crystal; theory; remark; Cahill minimum lattice thermal conductivity at 300 K [W/m·K]; Cahill minimum lattice thermal conductivity κ_min at high temperature [W/m·K]; longitudinal acoustic (LA) sound velocity v_LA [km/s]; shear wave speed [km/s]
amorphous C:H (5 at.% H, mass density 3.084 g cm⁻³); r²SCAN+rVV10; "a learned potential made the glass; the glass is under strong stress"; 1.9; 5.9; 15.7; 9.93
amorphous Se-Si (6 at.% Si, balance Se); r²SCAN+rVV10; "a learned potential made the glass; its conductivities tend to be high"; 0.23; 0.23; 2.00; 1.08
amorphous In64Zn23W13 oxide; r²SCAN+rVV10; a learned potential made the glass; 0.84; 0.92; 4.59; 2.28
amorphous Ta80Al12Nb8 oxide; r²SCAN+rVV10; a learned potential made the glass; 0.78; 0.84; 4.11; 2.28
amorphous Te-As-Ge (30 at.% As and 26 at.% Ge, balance Te); r²SCAN+rVV10; "a learned potential made the glass; its conductivities tend to be high"; 0.29; 0.29; 2.44; 1.36
amorphous hafnium aluminum titanium oxide (Hf0.76Al0.16Ti0.08O1.92); r²SCAN+rVV10; a learned potential made the glass; 0.94; 1.0; 4.86; 2.49
amorphous As9Se51Te40; r²SCAN+rVV10; "a learned potential made the glass; its conductivities tend to be high"; 0.23; 0.24; 2.09; 1.11
amorphous hafnium lanthanum zirconium oxide (Hf0.53La0.38Zr0.09O1.81); r²SCAN+rVV10; a learned potential made the glass; 0.82; 0.90; 4.66; 2.36
amorphous Zr62Ta24Hf14 oxide; r²SCAN+rVV10; a learned potential made the glass; 0.94; 1.1; 5.08; 2.61
amorphous zirconium hafnium lanthanum oxide (Zr0.58Hf0.27La0.15O1.925); r²SCAN+rVV10; a learned potential made the glass; 0.95; 1.1; 5.23; 2.69
amorphous Si77B12Zr11 oxide; r²SCAN+rVV10; a learned potential made the glass; 0.97; 1.1; 5.42; 3.14
amorphous Si63Al32Ca5 oxide; r²SCAN+rVV10; a learned potential made the glass; 1.1; 1.2; 6.08; 3.53